According to r²SCAN+U, Fe17O24 (space group Cm) has a magnetic moment of 0.8 μB per atom.